Simulation summary

RuGe2 (space group P4/mmm) / PBEsol / lowest zone-center optical phonon frequency (negative if imaginary): 115.4 cm⁻¹
CoNi5 (space group Cmmm), fixed CoCu5 cell / PBEsol / lowest zone-center optical phonon frequency (negative if imaginary): 166.7 cm⁻¹
Ba4N2HBr (space group R-3m) / PBEsol / lowest zone-center optical phonon frequency (negative if imaginary): 22.32 cm⁻¹
TaNiAl (space group Imma) / r²SCAN / lowest zone-center optical phonon frequency (negative if imaginary): 83.89 cm⁻¹
Pt5Zn (space group C2/m) / PBEsol / lowest zone-center optical phonon frequency (negative if imaginary): 68.88 cm⁻¹
Ga2AlSb3 (space group I-4m2), +3.6% uniaxial deformation along [100] / r²SCAN / lowest zone-center optical phonon frequency (negative if imaginary): 60.22 cm⁻¹ / average lattice thermal conductivity at 300 K: 32.98 W m⁻¹ K⁻¹ / in-plane (⊥ c) lattice thermal conductivity at 300 K: 35.37 W m⁻¹ K⁻¹ / Tr(κL)/3 at 300 K with zero isotopic mass variance: 33.63 W m⁻¹ K⁻¹
HfPdCuIn (space group F-43m) / PET-OMat-S (machine-learned potential) / lowest zone-center optical phonon frequency (negative if imaginary): 105.9 cm⁻¹
Sr2AlAsO6 (space group Fm-3m) / PBEsol / lowest zone-center optical phonon frequency (negative if imaginary): 91.82 cm⁻¹ / average electronic part of the relative permittivity: 4.175 / long-wavelength index of refraction (isotropic average): 2.043 / optical birefringence (extraordinary minus ordinary): 0.000
Sc3Sb2Se (space group Immm), -2.4% uniaxial strain along [100] / HSE06 / lowest zone-center optical phonon frequency (negative if imaginary): 64.99 cm⁻¹
Ga4InAs5 (space group I-4m2) / LDA / lowest zone-center optical phonon frequency (negative if imaginary): 48.40 cm⁻¹
AuInTe2 (space group P1), under biaxial strain of -0.8% in the (001) plane / r²SCAN / lowest zone-center optical phonon frequency (negative if imaginary): 23.17 cm⁻¹
Li2SrTiO4 (space group I-42m), fixed Li2BaTiO4 cell / PBEsol / lowest zone-center optical phonon frequency (negative if imaginary): 124.4 cm⁻¹ / average electronic part of the relative permittivity: 3.587 / long-wavelength index of refraction (isotropic average): 1.894 / optical birefringence (extraordinary minus ordinary): 0.012
fluorite-type CoSi2 (space group Fm-3m), +2.25% shear strain between [110] and [001] / HSE03 / lowest zone-center optical phonon frequency (negative if imaginary): 332.2 cm⁻¹
In2SbGaAlAs5 (space group Cm) / SevenNet-0 (machine-learned potential) / lowest zone-center optical phonon frequency (negative if imaginary): 34.53 cm⁻¹
AlNiP (space group P4/nmm) / HSE06 / lowest zone-center optical phonon frequency (negative if imaginary): 86.25 cm⁻¹
LiAg2SbS4 (space group I-4), +1% uniaxial deformation along [110] / r²SCAN / lowest zone-center optical phonon frequency (negative if imaginary): 27.12 cm⁻¹